{"compound": "wurtzite indium arsenide", "space_group": "No. 186", "method": "DFT (PBEsol)", "unit-cell volume [Å³]": 112.8, "number of formula units Z": 2}
{"compound": "rocksalt titanium nitride", "method": "DFT (PBEsol)", "unit-cell volume (Z = 4) [Å³]": 74.42}
{"compound": "TlAgTeO3", "space_group": "No. 45", "method": "r2SCAN+rVV10", "unit-cell volume (Z = 8) [Å³]": 833.3}
{"compound": "Ag5In4", "space_group": "No. 139", "method": "PET-OMAD-S (machine-learned potential)", "unit-cell volume [Å³]": 347.1, "number of formula units Z": 2, "volume per atom [Å³]": 19.29}